First-principles data

formula; symmetry; method; result
Mg2HfIr2Au; P4/mmm; r2SCAN; "r2SCAN electron-phonon resistivity at room temperature in the lowest-resistivity direction 4.48 μΩ cm; ρ_max/ρ_min over crystal directions in r2SCAN 3.96; phonon-limited resistivity at 77 K from the Ziman formula (r2SCAN) 1.86 μΩ cm; phonon-limited temperature coefficient of resistivity α (r2SCAN, 300 K) 0.347 % per K; τ_Drude (300 K, r2SCAN) 18.3 fs; r2SCAN plasma frequency 5.48 eV"
Cu3SiS4; I-42m; r2SCAN; "r2SCAN electron-phonon resistivity at room temperature in the lowest-resistivity direction 58.03 μΩ cm; ρ_max/ρ_min over crystal directions in r2SCAN 1.05; phonon-limited resistivity at 77 K from the Ziman formula (r2SCAN) 8.71 μΩ cm; phonon-limited temperature coefficient of resistivity α (300 K) 0.387 % per K; τ_Drude (300 K, r2SCAN) 12.2 fs; r2SCAN plasma frequency 2.61 eV"
La₂NbRh₃Be₁₂; No. 191; r2SCAN; "r2SCAN electron-phonon resistivity at room temperature in the lowest-resistivity direction 16.93 μΩ cm; ρ_max/ρ_min over crystal directions in r2SCAN 2.62; electron-phonon resistivity at 77 K in the Ziman approximation 4.32 μΩ cm; phonon-limited temperature coefficient of resistivity α (r2SCAN, 300 K) 0.396 % per K; τ_Drude (300 K, r2SCAN) 11.6 fs; r2SCAN plasma frequency 3.83 eV"
ordered Mg₀.₅Cd₀.₅; No. 51; r2SCAN; "r2SCAN electron-phonon resistivity at room temperature in the lowest-resistivity direction 5.38 μΩ cm; ρ_max/ρ_min over crystal directions in r2SCAN 1.46; phonon-limited resistivity at 77 K from the Ziman formula (r2SCAN) 1.20 μΩ cm; phonon-limited temperature coefficient of resistivity α (r2SCAN, 300 K) 0.353 % per K; τ_Drude (300 K, r2SCAN) 16.2 fs; r2SCAN plasma frequency 6.84 eV"